First-principles data

high tridymite (SiO$_2$) was studied in AM05, where its volume of the conventional unit cell equals 205.9 Å³, its number of atoms in the cell equals 12 and its volume per atom equals 17.16 Å³.

Mg$_3$ZnO$_4$ in P$\bar{4}$3m was studied in PET-OMat-S (machine-learned potential), where its unit cell volume equals 98.32 Å³ and its number of formula units Z equals 1.